DFT results

## MgAuAg3 (Cmcm)
GGA-PBEsol results
unit cell volume (20 atoms): 336.8 Å³
volume per atom: 16.84 Å³

## Mg2ZnSSe2 (Imm2)
r2SCAN+D4 results
unit cell volume (12 atoms): 283.3 Å³
volume per atom: 23.61 Å³

## fluorite-type silica (Fm-3m)
GGA-PBEsol results
cell volume V (12 atoms): 94.78 Å³
volume per atom: 7.899 Å³

## Cs2Ca2Cl3Br3 (Pmm2)
GGA-PBEsol results
unit-cell volume (10 atoms): 333.0 Å³

## rock-salt sodium hydride
r²SCAN results
volume of the conventional unit cell: 110.3 Å³
number of formula units Z: 4

## Li5Mg3N4 (P-43m)
r²SCAN results
conventional cell volume (Z = 1): 121.1 Å³

## RbO4I (I41/a)
GGA-PBEsol results
unit cell volume: 460.8 Å³
number of atoms in the cell: 24
volume per atom: 19.20 Å³

## Eu3CmV4O16 (C222)
r²SCAN results
unit-cell volume (48 atoms): 672.0 Å³

## SrNi5Si3 (Cmcm)
r²SCAN results
conventional cell volume: 504.7 Å³
number of atoms in the cell: 36

## YHfSnN3 (P21/m)
r2SCAN+rVV10 results
volume of the conventional unit cell (12 atoms): 195.1 Å³

## MnSnVO6 (P21/c)
r2SCAN+U results
unit cell volume (Z = 4): 427.3 Å³
volume per atom: 11.87 Å³

## SnSiGe (Cm)
GGA-PBE results
conventional cell volume: 315.8 Å³
number of atoms in the cell: 12
volume per atom: 26.32 Å³

## C8H6Br2O2 (P21/c)
r2SCAN+rVV10 results
unit cell volume: 856.1 Å³
number of atoms in the cell: 72

## MgMnMo3O8 (P63mc)
HSE results
unit cell volume: 290.7 Å³
number of atoms in the cell: 26

## YAgS2 (R-3m)
r2SCAN+rVV10 results
unit cell volume (hexagonal axes): 253.2 Å³
number of atoms in the cell: 12

## TaVCN (R3m)
PET-MAD-S 1.6 (machine-learned potential) results
unit cell volume (hexagonal axes): 119.8 Å³
number of atoms in the cell: 12